First-principles data

Crystal & Space group & Theory & Remark & Result \\
\hline
Ta$_{3}$Os$_{2}$RuFe$_{3}$Zn$_{3}$ & Imm2, No. 44 & DFT-PBEsol & - & unit cell volume (24 atoms) 327.5 Å³ \\
Re$_{2}$Al & I4/mmm, No. 139 & DFT-PBE & - & unit cell volume (Z = 2) 86.18 Å³ \\
Ta$_{2}$MnAu$_{9}$ & P4/mmm, No. 123 & DFT-HSE06 & doubtful & unit cell volume 212.8 Å³; number of formula units Z 1; volume per atom 17.74 Å³ \\
GaSe & P2$_{1}$/c, No. 14 & vdW-DF-cx & - & volume of the conventional unit cell 179.7 Å³; number of formula units Z 4; volume per atom 22.46 Å³ \\
Sn$_{2}$HfO$_{4}$ & P4$_{2}$/mbc, No. 135 & DFT-PBEsol & - & cell volume (Z = 4) 475.8 Å³ \\
Sc$_{4}$Zn$_{2}$InGa & R$\bar{3}$m, No. 166 & DFT-r2SCAN & - & unit cell volume (hexagonal axes) 466.6 Å³; number of formula units Z 3 \\
NiFe & Pm$\bar{3}$m, No. 221 & DFT-PBEsol & - & unit cell volume 22.13 Å³; number of formula units Z 1 \\
SrCaP2Se6 & P21 & HSEsol & - & unit cell volume 505.6 Å³; number of formula units Z 2 \\
LaCdSi & Cmcm, No. 63 & r2SCAN-L & - & cell volume (12 atoms) 300.2 Å³ \\
α-As$_{2}$Te$_{3}$ & C2/m, No. 12 & DFT-r2SCAN & - & conventional cell volume 616.2 Å³; number of formula units Z 4; volume per atom 30.81 Å³ \\
trigonal Ba3HfZrSnO9 & P3m1, No. 156 & DFT-PBEsol & - & volume of the conventional unit cell 214.6 Å³; number of atoms in the cell 15 \\
Dy$_{4}$CoAl & F$\bar{4}$3m, No. 216 & DFT-r2SCAN & - & conventional cell volume 2314 Å³; number of atoms in the cell 96; volume per atom 24.10 Å³ \\